| compound | space group | functional | remark | result |
|---|---|---|---|---|
| amorphous Si73Mg21Al6 oxide | - | r²SCAN+rVV10 | a learned potential made the glass | density 2.503 g/cm³; Young's modulus 80.483 GPa; mean coordination of the cations 4.144; mean bond length 1.726 Å; formation energy -2.965 eV/atom |
| C₆Mo₂Si₃V | P3m1, no. 156 | r²SCAN | - | density 4.900 g/cm³; mean distance to the nearest neighbour 1.919 Å; lattice constant a 3.126 Å; lattice constant c 15.98 Å; mean distance from the V site to its 4 nearest neighbours 1.927 Å |
| In₂O₇P₂ | P2₁/c, no. 14 | r²SCAN | - | density 4.15 g/cm³ |
| a-Al₀.₆₈Hf₀.₁₉Si₀.₁₃O₁.₆₆ | - | r²SCAN+rVV10 | a learned potential made the glass | density 4.392 g/cm³; Young's modulus 131.504 GPa; mean coordination of the cations 4.716; mean bond length 1.856 Å; formation energy -3.264 eV/atom |